Calculations on Mg3Y2Hf (P4/mmm) with mBEEF yield a unit cell volume of 150.1 Å³, a number of formula units Z of 1 and a volume per atom of 25.01 Å³.
With r2SCAN, we obtain for C1 Tc7 (#4) a unit cell volume of 211.8 Å³, a number of atoms in the cell of 16 and a volume per atom of 13.24 Å³.
Calculations on Cs4TeHI (I4mm) with PBEsol yield a unit cell volume of 632.1 Å³, a number of atoms in the cell of 14 and a volume per atom of 45.15 Å³.
Calculations on Pb3 Pt1 S8 (#166) with PET-MAD-S 1.6 (machine-learned potential) yield a unit cell volume (hexagonal axes, Z = 3) of 908.7 Å³.
With optB86b-vdW, we obtain for BaNbSbO6 (Cm) a unit cell volume (18 atoms) of 285.8 Å³ and a volume per atom of 15.88 Å³.
Calculations on Nb1 Se10 Ta3 (#99) with MACE-MPA-0 (machine-learned potential) yield a unit cell volume of 565.1 Å³ and a number of formula units Z of 1.
With HSE06, we obtain for Al1 In2 Sb3 (#156) a unit cell volume (Z = 2) of 396.8 Å³.
Calculations on C2 Co2 Cr3 Fe1 Y2 (#69) with PBEsol (remark: not the ground state) yield a unit cell volume of 490.1 Å³ and a number of formula units Z of 4.
With HSE06, we obtain for VPt3 (Pm-3m) a unit cell volume (Z = 1) of 59.45 Å³.
With PBEsol, we obtain for Pb8 S3 Se4 Te1 (#123) a unit cell volume of 449.0 Å³ and a number of formula units Z of 1.
With r2SCAN, we obtain for F5 Pb1 Sb1 (#57) a unit cell volume of 452.8 Å³ and a number of formula units Z of 4.
With PBEsol, we obtain for C1 P4 Sn2 (#41) a unit cell volume (28 atoms) of 663.2 Å³.